First-principles data

Calculations on Mn substituting for Cu (site 1 of 2) in kesterite Cu2ZnGeS4 [I-4] (1 in 8) with PBEsol yield a substitutional energy of 0.74 eV.
With r²SCAN's bands fitted to HSE06's (with spin-orbit coupling), we obtain for orthorhombic Sn$_3$Ge [Pmc2$_1$, no. 26] (temperature: 300, bands: hse06, doping: 20) an E$_g$ used (HSE06+SOC, < 0 for band overlap) of -0.06 eV.